{"compound": "B1 strontium sulphide", "system": "(110) face, terminated by SrS over SrS", "method": "r2SCAN+rVV10", "energy of occupied surface states above the valence band maximum [eV]": 0.58, "direction-averaged surface stress (tensile positive) [N/m]": 0.6}
{"compound": "C₂H₅KN₃O₃PS₂", "space_group": "P1̄", "system": "(010) face, terminated by H over HO", "method": "r2SCAN+rVV10", "energy of occupied surface states above the valence band maximum [eV]": 0.20, "direction-averaged surface stress (tensile positive) [N/m]": 0.1}
{"compound": "NaAgF₄", "space_group": "I4/mcm", "system": "(112) face, terminated by F over 2 F", "method": "DFT-r2SCAN", "energy of occupied surface states above the valence band maximum [eV]": 0.28, "direction-averaged surface stress (tensile positive) [N/m]": 0.0}
{"compound": "Ca2SiO4", "space_group": "P21/c", "system": "(011) surface, ending in CaO over Ca", "method": "DFT-r2SCAN", "energy of occupied surface states above the valence band maximum [eV]": 0.78, "energy of the lowest unoccupied surface state below the CBM [eV]": 0.81, "direction-averaged surface stress (tensile positive) [N/m]": -0.8}
{"compound": "lithium nitrate (LiNO₃)", "space_group": "R3̄c", "system": "(101̄4) face, terminated by O over LiNO", "method": "DFT-r2SCAN", "energy of occupied surface states above the valence band maximum [eV]": 0.33, "direction-averaged surface stress (tensile positive) [N/m]": 0.6}
{"compound": "WTeO₆", "space_group": "R3̄", "system": "(101̄0) face, terminated by 2 O over WTeO₂", "method": "DFT-r2SCAN", "energy of occupied surface states above the valence band maximum [eV]": 1.08, "direction-averaged surface stress (tensile positive) [N/m]": -1.9}
{"compound": "YAg(CO3)2", "space_group": "C2/c", "system": "(11-1) surface, ending in O over CO, O, Ag, O and YCO2", "method": "DFT-r2SCAN", "energy of occupied surface states above the valence band maximum [eV]": 0.96, "direction-averaged surface stress (tensile positive) [N/m]": 0.7}